Simulation summary

At the Stillinger-Weber (force field) level, Hg2Zn3Se3Te2 in Cm shows a unit cell volume of 538.7 Å³ and a number of formula units Z of 2.
At the r2SCAN+rVV10 level, BrHOSn in R3̄, No. 148 shows a unit cell volume (hexagonal axes, Z = 18) of 1709 Å³.
At the DFT-r2SCAN level, Fe₂Se₃ in Cc, No. 9 shows a unit cell volume (Z = 4) of 494.0 Å³ and a volume per atom of 24.70 Å³.
At the HSE06+D3(BJ) level, C₃H₅As₃O₈ in Cmc2₁, No. 36 shows a unit cell volume (76 atoms) of 846.3 Å³.
According to rev-vdW-DF2, PbGeSnSSe2 in Amm2 has a unit cell volume (Z = 4) of 615.4 Å³.
According to DFT-r2SCAN, LaPd₂Sb₂ in P4/nmm, No. 129 has a volume of the unit cell (Z = 2) of 229.7 Å³.
At the MACE-MPA-0+D3(BJ) (machine-learned potential) level, AsCaO₆Sb in P312, No. 149 shows a unit cell volume of 113.2 Å³ and a number of formula units Z of 1.
At the DFT-PBE level, FeH₆Mg₂ in Fm3̄m, No. 225 shows a conventional cell volume (Z = 4) of 262.0 Å³.
At the DFT-r2SCAN level, Ca₄Ga₂Ge₅ in P2/m, No. 10 shows a volume of the unit cell (Z = 1) of 253.2 Å³.
At the r2SCAN+D3(BJ) level, As₂GeMg in R3̄m, No. 166 shows a unit cell volume (hexagonal axes, 12 atoms) of 233.9 Å³ and a volume per atom of 19.49 Å³.
According to DFT-PBE, B₄CrNb₅Ru₁₀ in P4/m, No. 83 has a unit cell volume (Z = 1) of 264.2 Å³.
At the DFT-PBEsol level, L10 PdZn in P4/mmm, No. 123 shows a unit cell volume (Z = 1) of 27.41 Å³ and a volume per atom of 13.71 Å³.
At the DFT-PBEsol level, AlGaTl₁₆ in C2/m, No. 12 shows a cell volume of 990.1 Å³, a number of formula units Z of 2 and a volume per atom of 27.50 Å³.
At the DFT-HSE06 level, wurtzite CdTe in P6₃mc, No. 186 shows a unit cell volume (4 atoms) of 141.4 Å³.
According to SCAN, AsN₂STi₄ in P6̄m2, No. 187 has a volume of the conventional unit cell (8 atoms) of 99.53 Å³.
At the PBE+D3 level, Tl3CuNb2Se12 in P21/c (remark: D3 may have made this false) shows a conventional cell volume (72 atoms) of 1904 Å³.
At the DFT-PBEsol level, GeLaPt in P6₃/mmc, No. 194 shows a volume of the conventional unit cell (Z = 2) of 133.4 Å³.
According to DFT-PBEsol, Ge₃O₈Zr in Pmmm, No. 47 has a unit cell volume (Z = 1) of 124.4 Å³ and a volume per atom of 10.36 Å³.
According to SG4, Zn3CdHg6S4Te6 in Pm has a unit-cell volume (20 atoms) of 572.7 Å³ and a volume per atom of 28.63 Å³.
At the DFT (LDA) level, InGa2N3 in P3m1 shows a unit cell volume of 150.3 Å³, a number of formula units Z of 2 and a volume per atom of 12.53 Å³.
At the DFT-r2SCAN level, HfOsSb in F4̄3m, No. 216 shows a unit cell volume (Z = 4) of 252.0 Å³ and a volume per atom of 21.00 Å³.
At the DFT-PBEsol level, S₃SeSn₂ in Imm2, No. 44 shows a unit-cell volume of 572.8 Å³ and a number of formula units Z of 4.
According to DFT-r2SCAN, orthorhombic perovskite NaO₃Sb has a volume of the conventional unit cell of 226.0 Å³ and a number of formula units Z of 4.
At the r2SCANh level, Ga₂₀O₄₀Sn₄Te in C2/m, No. 12 shows a unit cell volume (Z = 2) of 1502 Å³.